Computed values

| formula | symmetry | case | theory | electronic heat capacity coefficient γ [mJ/(mol K²)] |
|---|---|---|---|---|
| tetragonal MnCoSi₂ | P4/mmm | - | PBEsol+DMFT | 2.908 |
| cubic HfZrMoZn | F-43m | - | PBEsol+DMFT | 8.672 |
| tetragonal Sc₃NiZn₂ | P4/mmm | - | PBEsol+DMFT | 11.202 |
| tetragonal Ti₂Ge | I4/mcm | (101) facet, thickness t = 3.9 Å | PBEsol+DMFT | 14.274 |
| monoclinic Pt₂Fe₃Si₂ | C2/m | - | PBEsol+DMFT | 135.66 |
| WCrCo6 | Pmm2 | - | PBEsol+DMFT | 47.944 |
| tetragonal Y₆Fe₄AgAu | I4/mmm | - | PBEsol+DMFT | 92.32 |
| hexagonal LaNiBi | P6₃/mmc | - | PBEsol+DMFT | 3.618 |